compound; symmetry; system; method; remark; result; measured
CdAs2 (100) [I4_122] on BaAgSb (11-20) [P6_3/mmc], lattice match 2; -; -; r2SCAN+rVV10; -; "W_sep 1.24 J m-2; smallest cross-interface atomic separation 2.59 Å; interface dipole barrier 0.921 eV"; -
(210) intermetallic NaIn2Ga surface; P4/mmm; -; r2SCAN+rVV10; -; surface energy per unit area 0.5 J m-2; -
CuAl (11-2) [C2/m] on ScPdSb (110) [F-43m]; -; -; r2SCAN+rVV10; -; "smallest cross-interface atomic separation 2.49 Å; interface dipole barrier 0.472 eV"; -
intermetallic Ag3Au5; Amm2; -; DFT-PBEsol; -; lowest optical phonon frequency at Γ (imaginary shown as negative) 50.89 cm-1; -
K2PdTeS; Imm2; -; r2SCAN+rVV10 shifted to the HSE06 gap; -; "calculated excess of the optical onset over the energy gap 0.86 eV; direct optical absorption onset E_onset at 10 μm⁻¹ 2.53 eV; α at 589 nm (direct transitions only) 0.00 per μm; theoretical maximum power conversion efficiency of a 0.5 μm thick solar cell from direct absorption 8.5 %"; -
barium chloride phosphate; P6_3/m; -; DFT-r2SCAN; -; "average partial charge on barium by Bader partitioning 1.66 e; average partial charge on phosphorus by Bader partitioning 3.85 e; average partial charge on oxygen by Bader partitioning -1.59 e; average partial charge on chlorine by Bader partitioning -0.81 e"; -
intermetallic RhAg2; I4/mmm; -; PET-OMat-S (machine-learned potential); -; volume 16 Å3/atom; -
Al5N2P3; R3m; -2.4% [11-20] uniaxial strain, lateral dimensions fixed; DFT-r2SCAN; -; "mean nearest-neighbour distance 2.070 Å; shortest bond length from N to its first coordination sphere 1.888 Å; longest center-to-vertex distance in the N coordination polyhedron 2.132 Å"; -
intermetallic Hf4PdAg; P4/mmm; -; DFT-r2SCAN; -; ρλ product along the least favorable axis 36.3 ×10⁻¹⁶ Ω m²; -
intermetallic Au3Hg2; I4/mmm; -; DFT-HSE06; -; volume 19 Å3/atom; -
Sr8SnBi5; I-4; -; r2SCAN+rVV10; -; "average atomic basin volume of strontium from Bader analysis 22.2 Å^3; average atomic basin volume of tin from Bader analysis 55.6 Å^3; average atomic basin volume of bismuth from Bader analysis 56.9 Å^3"; -
Hf2MnIn; P4/mmm; -; DFT-r2SCAN; -; "a 3.211 Å; unit cell dimension c 7.154 Å; ρ 11.86 g/cc; mean nearest-neighbour distance 2.811 Å"; -
aluminum gallium carbide AlGa7C6; Pm; -; DFT-r2SCAN; -; "directionally averaged hole effective mass (harmonic mean) 0.402 m_0; median photon energy hν for optical transitions 5.154 eV; formation energy referenced to the R-3m phases of Al4C3 and Ga4C3 5.569 meV atom⁻¹"; -
amorphous Al28.57Mg14.29O57.14; -; N interstitial, averaged over sites; DFT-HSE06; "this method failed its lab check; a learned potential made the glass"; "(−1/−3) charge transition level above the VBM 3.25 eV; (−1/−3) charge transition level below the CBM 1.92 eV; (0/−3) charge transition level above the VBM 2.99 eV; (0/−3) charge transition level below the CBM 2.18 eV"; -
BaScBS4; P2_1/m; -; DFT-r2SCAN; -; "average atomic basin volume of barium from Bader analysis 26.1 Å^3; average atomic basin volume of scandium from Bader analysis 10.6 Å^3; average atomic basin volume of boron from Bader analysis 3.6 Å^3; average atomic basin volume of sulfur from Bader analysis 26.8 Å^3"; -
Rh2Si/Si (111) interface, with segregated Au; -; -; DFT-r2SCAN; -; interfacial energy 0.20 J m-2; -
nickel monoxide; Fm-3m; -; rev-vdW-DF2+SOC; doubtful; "electronic DOS in a window of about ±0.4 eV centered on the Fermi energy 0.787 states/eV per atom; maximum local spin moment 1.221 μ_B"; ordered moment = 1.8 μB (rock salt, for Ni, approximate)
cesium copper fluoride Cs2CuF6; I4/mmm; -; DFT-r2SCAN; -; μ_0M_s 0.066 T; -
lithium indium oxide Li4InO2; P3m1; -; DFT-r2SCAN; -; formation energy per atom -1.5 eV atom⁻¹; -
LaScO3/KTaO3 heterostructure on a (001) LaAl0.5Lu0.5O3 substrate; -; -; a dielectric-dependent hybrid + spin-orbit coupling; this method failed a lab check: barrier for electrons; CBO (KTaO3 relative to LaScO3) -2.546 eV; -
(110) intermetallic LaZn2Ga4 surface; P-4m2; -; DFT-PBEsol; -; vacuum work function 3.6 eV; -
elpasolite Cs2KYF6; -; -; DFT-HSE06; -; "calculated min. direct gap 8.77 eV; calculated Eg^SOC 8.76 eV"; -
CuGeAsTe; I2_12_12_1; -; r2SCAN+rVV10; -; formation energy per atom 0.0 eV atom⁻¹; -
lithium titanium iodide LiTi2I6; P-1; -; r2SCAN+U+rVV10; -; formation energy per atom -1.0 eV atom⁻¹; -
NaCl (100) [Fm-3m] on a Ba2ZnO3 (001) [C2/c] substrate, lattice match 2; -; -; r2SCAN+rVV10 with HSE06 band edges; -; "VBO (NaCl relative to Ba2ZnO3) -1.80 eV; CBO (NaCl relative to Ba2ZnO3) 0.420 eV"; -
C6H8CdN6O6; P2_1/c; -; r2SCAN+rVV10; -; "electron effective mass along b 6.7 m_0; me* at 14° from [101] 11 m_0; electron effective mass along a direction 21° from [001] 29 m_0"; -
BaY4Si5O17; P2_1/m; Y-site Mg, defect at 4f (0.35, 0.66, 0.02), synthesis conditions under which it forms most readily; r2SCAN with HSE06 band edges; -; "E_f(q = +1, EF = E_VBM) 2.12 eV; E_f(q = 0, EF = E_VBM) 2.04 eV; E_f(q = -1, EF = E_VBM) 3.35 eV"; -
rubidium yttrium osmium oxide Rb2YOsO6; Fm-3m; -; DFT-r2SCAN; -; "average atomic basin volume of rubidium from Bader analysis 20.7 Å^3; average atomic basin volume of yttrium from Bader analysis 12.5 Å^3; average atomic basin volume of osmium from Bader analysis 9.3 Å^3; average atomic basin volume of oxygen from Bader analysis 13.4 Å^3"; -
cobalt indium tin oxide CoIn2SnO6; R3; -; r2SCAN+U shifted to the HSE06 gap; -; "calculated excess of the optical onset over the energy gap 1.15 eV; direct optical absorption onset E_onset at 10 μm⁻¹ 4.12 eV; α at 589 nm (direct transitions only) 0.00 per μm; theoretical maximum power conversion efficiency of a 0.5 μm thick solar cell from direct absorption 3.9 %"; -
SrSeS; Cmcm; -; rev-vdW-DF2; -; lowest optical phonon frequency at Γ (imaginary shown as negative) -28.64 cm-1; -
TaVSi6C8; Pm; uniaxial [100] strain of +1.5%; MACE-MPA-0 (machine-learned potential); -; volume 11 Å3/atom; -
germanium diphosphide; Pbam; P-site Si, Wyckoff site 4h, x = 0.11, y = 0.61, z = 0.5, growth conditions giving the lowest defect formation energy; r2SCAN+rVV10 with HSE06 band edges; -; defect formation energy with EF halfway between the VBM and CBM 1.32 eV; -